DFT-r2SCAN run on Sc₃PtCu₂In₃ (P6̄2m) finished: Sc-site V_zz = 0.47 ×10²¹ V/m², η_Q(Sc) = 0.18, modulus of the scandium nuclear quadrupole coupling e²Qq/h = 2.49 MHz, maximum scandium nuclear quadrupole resonance (NQR) frequency = 0.532 MHz, Cu-site V_zz = 3.91 ×10²¹ V/m², η_Q(Cu) = 0.00
DFT-r2SCAN run on La2Mg15Al2 (R-3m) finished: La-site V_zz = 0.55 ×10²¹ V/m², η_Q(La) = 0.00, modulus of the lanthanum nuclear quadrupole coupling e²Qq/h = 2.74 MHz, maximum lanthanum nuclear quadrupole resonance (NQR) frequency = 0.586 MHz, Al-site V_zz = -1.25 ×10²¹ V/m², η_Q(Al) = 0.00
DFT-r2SCAN run on Y₆SnAs₂S₃ (C2/m) finished: Sn-site V_zz = 3.19 ×10²¹ V/m², η_Q(Sn) = 0.44, As-site V_zz = 2.08 ×10²¹ V/m², η_Q(As) = 0.18, modulus of the arsenic nuclear quadrupole coupling e²Qq/h = 15.6 MHz, maximum arsenic nuclear quadrupole resonance (NQR) frequency = 7.86 MHz
DFT-r2SCAN run on Nb6MoNi (I4/mmm) finished: Mo-site V_zz = -14.6 ×10²¹ V/m², η_Q(Mo) = 0.00, modulus of the molybdenum nuclear quadrupole coupling e²Qq/h = 7.78 MHz, maximum molybdenum nuclear quadrupole resonance (NQR) frequency = 2.33 MHz, Ni-site V_zz = -2.16 ×10²¹ V/m², η_Q(Ni) = 0.00
DFT-r2SCAN run on Ba₃PdAg₃ (C2/m) finished: Pd-site V_zz = 7.58 ×10²¹ V/m², η_Q(Pd) = 0.47, modulus of the palladium nuclear quadrupole coupling e²Qq/h = 121 MHz, maximum palladium nuclear quadrupole resonance (NQR) frequency = 34.9 MHz
DFT-r2SCAN run on Y₂TaIr₄Ga₃ (P4̄m2) finished: Y-site V_zz = 0.78 ×10²¹ V/m², η_Q(Y) = 0.72, η_Q(Ta) = 0.00
r2SCAN+U run on attakolite (CaMnAl₄SiO₃(PO₄)₃(OH)₅) finished: Ca-site V_zz = -3.05 ×10²¹ V/m², η_Q(Ca) = 0.16, modulus of the calcium nuclear quadrupole coupling e²Qq/h = 3.01 MHz, maximum calcium nuclear quadrupole resonance (NQR) frequency = 0.643 MHz, Mn-site V_zz = -5.80 ×10²¹ V/m², η_Q(Mn) = 0.24
DFT-r2SCAN run on Sc₃Ru₂In₃ (P6̄2m) finished: Sc-site V_zz = 4.58 ×10²¹ V/m², η_Q(Sc) = 0.06, modulus of the scandium nuclear quadrupole coupling e²Qq/h = 24.4 MHz, maximum scandium nuclear quadrupole resonance (NQR) frequency = 5.22 MHz, Ru-site V_zz = 6.35 ×10²¹ V/m², η_Q(Ru) = 0.00
DFT-r2SCAN run on LaPt₂Au₃ (Imm2) finished: La-site V_zz = 1.85 ×10²¹ V/m², η_Q(La) = 0.79, modulus of the lanthanum nuclear quadrupole coupling e²Qq/h = 9.22 MHz, maximum lanthanum nuclear quadrupole resonance (NQR) frequency = 1.84 MHz
DFT-r2SCAN run on Ba2F5 (Ibam) finished: Ba-site V_zz = 4.58 ×10²¹ V/m², η_Q(Ba) = 0.42, modulus of the barium nuclear quadrupole coupling e²Qq/h = 26.2 MHz, maximum barium nuclear quadrupole resonance (NQR) frequency = 13.5 MHz
DFT-r2SCAN run on Tm₅Si₃C (P6₃/mcm) finished: Si-site V_zz = 3.90 ×10²¹ V/m², η_Q(Si) = 0.25, C-site V_zz = -1.20 ×10²¹ V/m², η_Q(C) = 0.00
DFT-r2SCAN run on Ag₂Au₂In (C2/m) finished: In-site V_zz = 1.03 ×10²¹ V/m², η_Q(In) = 0.95, modulus of the indium nuclear quadrupole coupling e²Qq/h = 19.3 MHz, maximum indium nuclear quadrupole resonance (NQR) frequency = 2.97 MHz
DFT-r2SCAN run on SrGa₂Al₄ (Cmmm) finished: Sr-site V_zz = 1.25 ×10²¹ V/m², η_Q(Sr) = 0.71, modulus of the strontium nuclear quadrupole coupling e²Qq/h = 9.24 MHz, maximum strontium nuclear quadrupole resonance (NQR) frequency = 1.48 MHz, Ga-site V_zz = 2.36 ×10²¹ V/m², η_Q(Ga) = 0.58
DFT-r2SCAN run on Fe₇Co (P2/m) finished: Co-site V_zz = 2.27 ×10²¹ V/m², η_Q(Co) = 0.32, modulus of the cobalt nuclear quadrupole coupling e²Qq/h = 23.1 MHz, maximum cobalt nuclear quadrupole resonance (NQR) frequency = 4.89 MHz
DFT-r2SCAN run on AcCu₂GeSi (I4mm) finished: Ge-site V_zz = 7.43 ×10²¹ V/m², η_Q(Ge) = 0.00, modulus of the germanium nuclear quadrupole coupling e²Qq/h = 35.2 MHz, maximum germanium nuclear quadrupole resonance (NQR) frequency = 5.87 MHz, Si-site V_zz = 3.24 ×10²¹ V/m², η_Q(Si) = 0.00
DFT-r2SCAN run on Y3PdAl3Sn2 (P-62m) finished: Al-site V_zz = -1.67 ×10²¹ V/m², η_Q(Al) = 0.36, modulus of the aluminum nuclear quadrupole coupling e²Qq/h = 5.92 MHz, maximum aluminum nuclear quadrupole resonance (NQR) frequency = 1.74 MHz, Sn-site V_zz = -15.7 ×10²¹ V/m², η_Q(Sn) = 0.00